Formula, Space group, Method, Result
ScCu4Ga, "F-43m, no. 216", GGA-PBEsol, volume of the unit cell (24 atoms) 321.1 Å³
C22H12N2O2S, "P-1, no. 2", r2SCAN+rVV10, volume of the unit cell 760.5 Å³; number of atoms in the cell 78
LiCo2P2, "I4/mmm, no. 139", SevenNet-l3i5 (machine-learned potential), volume of the unit cell 122.8 Å³; number of atoms in the cell 10
Y2NiSiO6, "P2_1/c, no. 14", r2SCAN+U, volume of the unit cell 207.4 Å³; number of formula units Z 2